Q: What does r2SCAN+rVV10 with HSE06 band edges give for a KH (110)/Ca3GeO (121) heterostructure?
A: The valence band offset ΔE_v (positive if lower in Ca3GeO) is -3.72 eV and the conduction band offset ΔE_c (positive if lower in Ca3GeO) is 0.17 eV.

Task: estimate the r2SCAN+rVV10 with HSE06 band edges result for a ZnPdF6 (01-12)/CaMgC2O6 (10-11) heterostructure.
Answer: valence band offset ΔE_v (positive if lower in CaMgC2O6) -1.97 eV and conduction band offset ΔE_c (positive if lower in CaMgC2O6) -5.27 eV

Q: What does r2SCAN+rVV10 with HSE06 band edges give for a ZnWO4 (110)/BaSnO3 (110) heterostructure?
A: The valence band offset ΔE_v (positive if lower in BaSnO3) is -0.289 eV and the conduction band offset ΔE_c (positive if lower in BaSnO3) is 1.47 eV.

Task: estimate the r2SCAN+rVV10 with HSE06 band edges result for a MgAl2C2 (0001)/ZnGa2O4 (111) heterostructure.
Answer: valence band offset ΔE_v (positive if lower in ZnGa2O4) 3.00 eV and conduction band offset ΔE_c (positive if lower in ZnGa2O4) 1.10 eV

Q: What does r2SCAN+rVV10 with HSE06 band edges give for F-43m ZrCoBi(110) on P21/m ZrS3(001)?
A: The valence band offset ΔE_v (positive if lower in ZrS3) is 1.00 eV and the conduction band offset ΔE_c (positive if lower in ZrS3) is 0.33 eV.

Q: What does r2SCAN+rVV10 with HSE06 band edges give for a BaTe3 (001)/NdS2 (100) heterostructure (remark: 4f levels left out)?
A: The valence band offset ΔE_v (positive if lower in NdS2) is -0.57 eV and the conduction band offset ΔE_c (positive if lower in NdS2) is -0.20 eV.

Task: estimate the r2SCAN+rVV10 with HSE06 band edges result for a Sr2B2O5 (101)/ScAlO3 (001) heterostructure.
Answer: valence band offset ΔE_v (positive if lower in ScAlO3) -0.602 eV and conduction band offset ΔE_c (positive if lower in ScAlO3) -0.970 eV

Q: What does DFT-HSE06 give for F-43m CuI(100) on F-43m CdSe(100), fit 3 (remark: not checked against measurements)?
A: The valence band offset ΔE_v (positive if lower in CdSe) is 1.30 eV and the conduction band offset ΔE_c (positive if lower in CdSe) is 2.46 eV.

Q: What does r2SCAN+rVV10 with HSE06 band edges give for a MoSe2 (0001)/BaAu2O4 (110) heterostructure?
A: The valence band offset ΔE_v (positive if lower in BaAu2O4) is -0.119 eV and the conduction band offset ΔE_c (positive if lower in BaAu2O4) is -1.72 eV.

Q: What does r2SCAN+rVV10 with HSE06 band edges give for Pca21 ZrO2(110) on Ia-3 Y2O3(110)?
A: The valence band offset ΔE_v (positive if lower in Y2O3) is 0.37 eV and the conduction band offset ΔE_c (positive if lower in Y2O3) is 0.19 eV.

Q: What does r2SCAN+rVV10 with HSE06 band edges give for a KTaO3 (100)/Ca3WO6 (001) heterostructure?
A: The valence band offset ΔE_v (positive if lower in Ca3WO6) is 1.62 eV and the conduction band offset ΔE_c (positive if lower in Ca3WO6) is 0.431 eV.

Q: What does r2SCAN+rVV10 with HSE06 band edges give for a NaScO2 (0001)/AlAs (110) heterostructure?
A: The valence band offset ΔE_v (positive if lower in AlAs) is 0.794 eV and the conduction band offset ΔE_c (positive if lower in AlAs) is 4.60 eV.

Task: estimate the r2SCAN+rVV10 with HSE06 band edges result for I41/amd TiO2(112) on P-4m2 AlInP2(112) [zincblende (110)].
Answer: valence band offset ΔE_v (positive if lower in AlInP2) -2.95 eV and conduction band offset ΔE_c (positive if lower in AlInP2) -1.55 eV

Task: estimate the r2SCAN+rVV10 with HSE06 band edges result for a ZnP2 (001)/GeAsSe (001) heterostructure.
Answer: valence band offset ΔE_v (positive if lower in GeAsSe) 0.655 eV and conduction band offset ΔE_c (positive if lower in GeAsSe) 0.503 eV

Q: What does r2SCAN+rVV10 with HSE06 band edges give for a Ba3P4 (010)/BaS (100) heterostructure?
A: The valence band offset ΔE_v (positive if lower in BaS) is 1.75 eV and the conduction band offset ΔE_c (positive if lower in BaS) is -0.247 eV.

Q: What does r2SCAN+rVV10 with HSE06 band edges give for a Ta3N5 (110)/WO3 (001) heterostructure?
A: The valence band offset ΔE_v (positive if lower in WO3) is 1.84 eV and the conduction band offset ΔE_c (positive if lower in WO3) is 2.41 eV.

Q: What does r2SCAN+rVV10 with HSE06 band edges give for P63/m Si3N4(11-20) on P42/mnm MgF2(110)?
A: The valence band offset ΔE_v (positive if lower in MgF2) is 2.14 eV and the conduction band offset ΔE_c (positive if lower in MgF2) is -1.70 eV.

Q: What does r2SCAN+rVV10 with HSE06 band edges give for a LaNbO4 (110)/TiNb3O6 (11-20) heterostructure?
A: The valence band offset ΔE_v (positive if lower in TiNb3O6) is -1.81 eV and the conduction band offset ΔE_c (positive if lower in TiNb3O6) is 2.10 eV.

Task: estimate the r2SCAN+rVV10 with HSE06 band edges result for a CdZnTe2 (112) [zincblende (110)]/cubic CdSe (110) heterostructure, lattice match 2 (remark: not checked against measurements).
Answer: valence band offset ΔE_v (positive if lower in CdSe) 0.85 eV and conduction band offset ΔE_c (positive if lower in CdSe) 0.99 eV

Q: What does r2SCAN+rVV10 with HSE06 band edges give for a GeS (100)/FeAs2 (010) heterostructure?
A: The valence band offset ΔE_v (positive if lower in FeAs2) is 0.508 eV and the conduction band offset ΔE_c (positive if lower in FeAs2) is 0.873 eV.

Q: What does r2SCAN+rVV10 with HSE06 band edges give for Fm-3m TbN(100) on F-43m AlP(100) (remark: 4f levels left out)?
A: The valence band offset ΔE_v (positive if lower in AlP) is 0.106 eV and the conduction band offset ΔE_c (positive if lower in AlP) is -1.43 eV.

Task: estimate the r2SCAN+rVV10 with HSE06 band edges result for a Ba2ZnBi2 (110)/NaYS2 (0001) heterostructure.
Answer: valence band offset ΔE_v (positive if lower in NaYS2) 3.29 eV and conduction band offset ΔE_c (positive if lower in NaYS2) 0.142 eV

Task: estimate the r2SCAN+rVV10 with HSE06 band edges result for a RbAu (110)/KSmS2 (10-14) heterostructure (remark: 4f levels left out).
Answer: valence band offset ΔE_v (positive if lower in KSmS2) 1.64 eV and conduction band offset ΔE_c (positive if lower in KSmS2) -1.27 eV

Task: estimate the r2SCAN+rVV10 with HSE06 band edges result for an InN (11-20)/AlAs (110) heterostructure.
Answer: valence band offset ΔE_v (positive if lower in AlAs) -0.902 eV and conduction band offset ΔE_c (positive if lower in AlAs) -2.20 eV